First-principles data

Within DFT (r2SCAN), BaMnAsF (P4/nmm) is found to have a cell volume V (Z = 2) of 174.9 Å³.
Within DFT-PBEsol, SrRuIrSe6 (P312) is found to have a cell volume V (Z = 1) of 203.2 Å³.
Mg3ZnI8 (P-3m1) was studied in rev-vdW-DF2, where its cell volume V (12 atoms) equals 403.6 Å³.
Within DFT (r2SCAN), BaCaSn2Sb4 (P2_1/m) is found to have a cell volume V (16 atoms) of 541.9 Å³ and a volume per atom of 33.87 Å³.